First-principles data

K2Sr3Br8 (C2/m) was studied in r2SCAN+rVV10, where its unit cell volume (26 atoms) equals 1031 Å³.